MgHg5Se6 (No. 155) | DFT-LDA | volume of the conventional unit cell (hexagonal axes): 970.8 Å³ | number of atoms in the cell: 36
CsAlP2O7 (No. 14) | r2SCAN meta-GGA | unit-cell volume: 595.8 Å³ | number of atoms in the cell: 44 | volume per atom: 13.54 Å³
ReRuFeAl (F-43m) | MACE-MPA-0 (machine-learned potential) | unit cell volume (16 atoms): 218.0 Å³ | volume per atom: 13.62 Å³
lithium aluminum telluride (No. 122) | HSE06+D3 | cell volume (Z = 4): 447.7 Å³
Pt3AuInSn (No. 156) | SevenNet-l3i5 (machine-learned potential) | unit cell volume: 107.6 Å³ | number of atoms in the cell: 6
NaCl-type indium monotelluride | DFT (PBEsol) | volume of the unit cell: 231.5 Å³ | number of atoms in the cell: 8
ZrPtSi2 (No. 166) | DFT-LDA | volume of the unit cell (hexagonal axes, Z = 3): 190.3 Å³ | volume per atom: 15.86 Å³
beryllium oxide (No. 87) | DFT (PBEsol) | unit cell volume (Z = 8): 128.2 Å³
wurtzite CdO (P63mc) | MS2 | cell volume (4 atoms): 64.74 Å³
Ti2V3Ir2Al (No. 115) | DFT (PBE) | unit cell volume (Z = 1): 115.8 Å³
cubic ScPb2TaO6 | r2SCAN meta-GGA | unit cell volume: 540.5 Å³ | number of atoms in the cell: 40 | volume per atom: 13.51 Å³
In4As3Sb (No. 38) | DFT (PBEsol) | unit cell volume: 477.2 Å³ | number of formula units Z: 2
TaNi3 (No. 166) | EAM (force field) | unit-cell volume (hexagonal axes): 427.3 Å³ | number of atoms in the cell: 36 | volume per atom: 11.87 Å³
AgSrN (No. 131) | DFT (PBE) | volume of the unit cell (Z = 2): 121.2 Å³
MgBe3Po4 (P-43m) | HSE06 hybrid DFT | volume of the conventional unit cell: 222.0 Å³ | number of atoms in the cell: 8 | volume per atom: 27.75 Å³
RbCaSb (No. 129) | r²SCANh | cell volume (Z = 2): 246.6 Å³
zirconium germanate (No. 65) | r2SCAN meta-GGA | conventional cell volume (Z = 2): 133.8 Å³
PtPdSi4 (No. 123) | MACE-MPA-0 (machine-learned potential) | cell volume V: 98.88 Å³ | number of formula units Z: 1 | volume per atom: 16.48 Å³
LiRuO2 (Pnnm) | MACE-MPA-0 (machine-learned potential) | cell volume: 73.97 Å³ | number of formula units Z: 2
Cs2AgRuCl6 (No. 225) | r²SCAN+rVV10 | cell volume V (40 atoms): 1044 Å³
La2In3Ge (No. 25) | HSE06 hybrid DFT | cell volume: 166.3 Å³ | number of formula units Z: 1
Ga3AlPAs3 (No. 25) | r2SCAN meta-GGA | unit cell volume: 177.0 Å³ | number of formula units Z: 1
La2Pt3NiIn2 (No. 156) | PET-OMat-S (machine-learned potential) | conventional cell volume (8 atoms): 174.7 Å³
Sn2S3Te (P3m1) | PBE+D3(BJ) | unit cell volume: 145.9 Å³ | number of formula units Z: 1 | volume per atom: 24.32 Å³